Calculated properties

formula, space group, case, functional, distance from Ti to its farthest first-shell neighbor [Å], strain component in the direction normal to (001) [%]
ordered Be2Zr0.5Ti0.5, Immm, (001) plane strained biaxially by +0.5%, r2SCAN meta-GGA, 3.082, -0.235